Compound & Symmetry & Theory & Result & lab value \\
\hline
monoclinic Gd$_2$HfO$_5$ & C2/c & r²SCAN shifted to the HSE06 gap & refractive index at 589 nm nearly normal to the ab plane 1.97; refractive index at 589 nm for light polarized at 7° to a 2.02; refractive index n$_b$ at 589 nm 2.03 & - \\
orthorhombic K$_2$Li$_2$SnTe$_4$ & Fmm2 & r²SCAN+rVV10 shifted to the HSE06 gap & real part of the refractive index for E ∥ a at 589 nm 2.76; refractive index n$_b$ at 589 nm 2.71; refractive index along the c axis at 589 nm 3.03 & - \\
tetragonal Li$_2$CdHfF$_8$ & I$\bar{4}$ & r²SCAN shifted to the HSE06 gap & ordinary index n$_o$ at 589 nm (E ⊥ c) 1.52; refractive index along the c axis at 589 nm 1.54 & - \\
rhombohedral CdGe$_3$Br$_8$ & R$\bar{3}$m & r²SCAN+rVV10 shifted to the HSE06 gap & ordinary index n$_o$ at 589 nm (E ⊥ c) 2.48; refractive index along the c axis at 589 nm 2.39 & - \\
Ba2GdCl7 & P21/c & r²SCAN+rVV10 shifted to the HSE06 gap & refractive index at 589 nm for light polarized at 20° to a 1.75; refractive index n$_b$ at 589 nm 1.77; 589 nm refractive index for polarization 20° off the c-axis 1.77 & - \\
monoclinic La$_2$ZnMnO$_6$ & C2/m & r²SCAN+U shifted to the HSE06 gap & refractive index at 589 nm for light polarized at 42° to a 2.38; refractive index at 589 nm in a direction 18° from the b axis 2.39; 589 nm refractive index for polarization 3° off the c-axis 2.43 & - \\
monoclinic Zr$_2$RhIrBi$_2$ & Pm & r²SCAN shifted to the HSE06 gap & refractive index at 589 nm nearly normal to the ab plane 4.91; refractive index at 589 nm for light polarized at 5° to a 4.94; refractive index n$_b$ at 589 nm 4.94 & - \\
TlPdTc2O8 & P-1 & r²SCAN shifted to the HSE06 gap & refractive index n for 589 nm light polarised nearly perpendicular to (010) 2.57; refractive index at 589 nm for light polarized at 6° to a 2.43; 589 nm refractive index for polarization 8° off the c-axis 2.61 & - \\
AgBiOSe & Pca21 & r²SCAN shifted to the HSE06 gap & real part of the refractive index for E ∥ a at 589 nm 3.89; refractive index n$_b$ at 589 nm 3.58; refractive index along the c axis at 589 nm 3.87 & - \\
orthorhombic NaAs & P2$_1$2$_1$2$_1$ & r²SCAN shifted to the HSE06 gap & real part of the refractive index for E ∥ a at 589 nm 3.71; refractive index n$_b$ at 589 nm 3.36; refractive index along the c axis at 589 nm 3.61 & - \\
monoclinic Ba$_4$GeI$_4$ & C2/m & r²SCAN+rVV10 shifted to the HSE06 gap & index of refraction at 589 nm approximately perpendicular to the bc-plane 2.01; refractive index n$_b$ at 589 nm 2.16; 589 nm refractive index for polarization 3° off the c-axis 2.22 & - \\
monoclinic AcMnTeO$_6$ & Cc & r²SCAN+U shifted to the HSE06 gap & 589 nm refractive index for polarization 12° off the c-axis 1.90; refractive index n$_b$ at 589 nm 1.96; refractive index at 589 nm for light polarized at 13° to a 2.01 & - \\
orthorhombic RbLiUTe$_3$ & Cmcm & r²SCAN+rVV10 shifted to the HSE06 gap & real part of the refractive index for E ∥ a at 589 nm 3.34; refractive index n$_b$ at 589 nm 2.55; refractive index along the c axis at 589 nm 3.85 & - \\
CaF2 & Pnma & r²SCAN shifted to the HSE06 gap & real part of the refractive index for E ∥ a at 589 nm 1.51; refractive index n$_b$ at 589 nm 1.51; refractive index along the c axis at 589 nm 1.52 & CaF2 (fluorite, Fm-3m): refractive index 1.43 (at 1000 nm); CaF2 (phase not stated): refractive index 1.434 (bulk value) \\
Mg(HSeO3)2·4H2O & C2/c & r²SCAN+rVV10 shifted to the HSE06 gap & refractive index n$_b$ at 589 nm 1.58; refractive index at 589 nm for light polarized at 22° to a 1.61; 589 nm refractive index for polarization 15° off the c-axis 1.65 & - \\
Ba3PuTi2O9 & P-3m1 & r²SCAN shifted to the HSE06 gap & ordinary index n$_o$ at 589 nm (E ⊥ c) 2.22; refractive index along the c axis at 589 nm 2.28 & - \\
triclinic C$_{28}$H$_{46}$Li$_2$N$_4$ & P$\bar{1}$ & r²SCAN+rVV10 shifted to the HSE06 gap & refractive index at 589 nm in a direction 26° from the b axis 1.63; refractive index at 589 nm for light polarized at 51° to a 1.80; 589 nm refractive index for polarization 39° off the c-axis 2.65 & - \\
monoclinic Ag(NH$_3$)Br & P2$_1$/m & r²SCAN+rVV10 shifted to the HSE06 gap & refractive index n$_b$ at 589 nm 1.93; 589 nm refractive index for polarization 6° off the c-axis 1.94; index of refraction at 589 nm approximately perpendicular to the bc-plane 1.97 & - \\
monoclinic CaPd$_3$F$_9$ & Cc & r²SCAN shifted to the HSE06 gap & 589 nm refractive index for polarization 12° off the c-axis 2.16; refractive index n$_b$ at 589 nm 2.53; refractive index at 589 nm for light polarized at 51° to a 2.90 & - \\
monoclinic MnP$_2$O$_7$ & P2$_1$/c & r²SCAN+U shifted to the HSE06 gap & refractive index n$_b$ at 589 nm 1.99; refractive index at 589 nm for light polarized at 60° to a 2.00; 589 nm refractive index for polarization 29° off the c-axis 2.02 & - \\
tetragonal Al$_2$SiTe & I$\bar{4}$2d & r²SCAN+rVV10 shifted to the HSE06 gap & ordinary index n$_o$ at 589 nm (E ⊥ c) 3.51; refractive index along the c axis at 589 nm 3.50 & - \\
NaTl2Rh3F12 & R-3m & r²SCAN shifted to the HSE06 gap & ordinary index n$_o$ at 589 nm (E ⊥ c) 1.86; refractive index along the c axis at 589 nm 1.80 & - \\
K8Sb2Te & Immm & r²SCAN+rVV10 shifted to the HSE06 gap & real part of the refractive index for E ∥ a at 589 nm 2.79; refractive index n$_b$ at 589 nm 2.81; refractive index along the c axis at 589 nm 3.00 & - \\
rhombohedral Cs$_2$MnInCl$_6$ & R$\bar{3}$m & r²SCAN+U+rVV10 shifted to the HSE06 gap & ordinary index n$_o$ at 589 nm (E ⊥ c) 1.73; refractive index along the c axis at 589 nm 0.54 & - \\
monoclinic CsMnInBr$_4$ & P2$_1$/m & r²SCAN+U+rVV10 shifted to the HSE06 gap & refractive index n$_b$ at 589 nm 1.98; 589 nm refractive index for polarization 47° off the c-axis 2.02; refractive index at 589 nm for light polarized at 22° to a 2.08 & - \\
C₁₈H₁₈AuN₆NaO₂S₆ & P1̄, #2 & r²SCAN+rVV10 shifted to the HSE06 gap & 589 nm refractive index for polarization 45° off the c-axis 1.65; refractive index at 589 nm for light polarized at 44° to a 2.04; refractive index at 589 nm in a direction 51° from the b axis 3.00 & - \\
Rb2U3HfO12 & R-3m & r²SCAN shifted to the HSE06 gap + spin-orbit coupling & ordinary index n$_o$ at 589 nm (E ⊥ c) 2.00; refractive index along the c axis at 589 nm 1.98 & - \\
monoclinic lanthanum sulfate & C2/c & r²SCAN shifted to the HSE06 gap & n(589 nm, E ⊥ ab) 1.61; refractive index n$_b$ at 589 nm 1.62; real part of the refractive index for E ∥ a at 589 nm 1.63 & - \\
CuPO3 & Pbcm & r²SCAN+rVV10 shifted to the HSE06 gap & real part of the refractive index for E ∥ a at 589 nm 1.74; refractive index n$_b$ at 589 nm 1.78; refractive index along the c axis at 589 nm 1.87 & - \\
monoclinic Ba$_2$PbUS$_6$ & C2/m & r²SCAN+rVV10 shifted to the HSE06 gap & refractive index n$_b$ at 589 nm 3.25; 589 nm refractive index for polarization 24° off the c-axis 3.32; refractive index at 589 nm for light polarized at 59° to a 3.35 & - \\
hexagonal yttrium nitride & P6$_3$/mmc & r²SCAN shifted to the HSE06 gap & ordinary index n$_o$ at 589 nm (E ⊥ c) 2.53; refractive index along the c axis at 589 nm 3.11 & - \\
orthorhombic ZnTe$_2$O$_5$ & Pbcn & r²SCAN shifted to the HSE06 gap & real part of the refractive index for E ∥ a at 589 nm 2.17; refractive index n$_b$ at 589 nm 2.21; refractive index along the c axis at 589 nm 2.24 & - \\